First-principles data

DFT (r2SCAN) run on Y3ZnS2 (Immm) finished: elastic constant (C11) = 144 GPa, elastic constant (C12) = 23.0 GPa, elastic constant (C13) = 76.0 GPa, elastic constant (C22) = 187 GPa, elastic constant (C23) = 25.6 GPa, elastic constant (C33) = 138 GPa
DFT (r2SCAN) run on intermetallic Pd12Pt6Sn (R-3) finished: nearest neighbours (Pd–Pt) = 2.74 Å, nearest neighbours (Pd–Sn) = 2.78 Å
r2SCAN with hybrid band edges run on GaN covered by amorphous Zr0.6Ca0.4O1.6 (remark: a learned potential made the glass; this method failed a lab check: barrier for electrons) finished: electron barrier = 1.489 eV
r2SCAN+U run on rubidium iron oxide (Rb4Fe2O5) (C2/c) finished: elastic constant (C44) = 16.8 GPa, elastic constant (C55) = 26.4 GPa, elastic constant (C66) = 16.0 GPa, elastic constant (C15) = -5.8 GPa, elastic constant (C25) = 1.9 GPa, elastic constant (C35) = 3.6 GPa